DFT results

Crystal & Space group & Functional & Result \\
\hline
stage-1 LiC$_6$ & - & PBE & volume of the conventional unit cell (7 atoms) 60.49 Å³ \\
Hf$_4$Mo & C2/m, #12 & r²SCAN & volume of the conventional unit cell 207.6 Å³; number of atoms in the cell 10; volume per atom 20.76 Å³ \\
Au$_3$ZnSn$_3$ & R$\bar{3}$, #148 & r2SCAN+SOC & volume of the conventional unit cell (hexagonal axes) 954.5 Å³; number of atoms in the cell 42 \\
Co$_3$InSnGe & Cmmm, #65 & r²SCAN & volume of the conventional unit cell 393.1 Å³; number of formula units Z 4 \\
FePdCu & Imm2, #44 & PBE & volume of the conventional unit cell (6 atoms) 79.38 Å³; volume per atom 13.23 Å³ \\
TiV$_2$Mo & Fm$\bar{3}$m, #225 & r²SCAN & volume of the conventional unit cell (16 atoms) 233.7 Å³ \\
PdPtBr$_4$ & R$\bar{3}$, #148 & HSE06+D3 & volume of the conventional unit cell (hexagonal axes) 1413 Å³; number of atoms in the cell 54 \\
In$_3$GaAs$_3$Sb & Pm, #6 & HISS+SOC & volume of the conventional unit cell 223.2 Å³; number of formula units Z 1; volume per atom 27.90 Å³ \\
C$_7$H$_{12}$ClCuN$_5$O$_6$ & P$\bar{1}$, #2 & r2SCAN+rVV10 & volume of the conventional unit cell (Z = 2) 600.3 Å³ \\
Pd$_2$Ga$_3$ & P$\bar{3}$m1, #164 & HSE06 & volume of the conventional unit cell 81.26 Å³; number of formula units Z 1; volume per atom 16.25 Å³ \\
CdPo & F$\bar{4}$3m, #216 & r2SCAN+rVV10 & volume of the conventional unit cell 301.6 Å³; number of atoms in the cell 8 \\
B2 CoFe & Pm-3m & PBE & volume of the conventional unit cell (2 atoms) 23.15 Å³ \\